{"compound": "Zn0.125Cu0.875WO4", "space_group": "P2/c", "system": "random alloy", "method": "r²SCAN", "remark": "The cell didn't keep the structure that is given, since it was strained by 7%, so its values are those of a distorted form", "mean Zn–O bond distance in the given structure [Å]": 2.15, "mean Cu–O bond distance in the given structure [Å]": 2.11}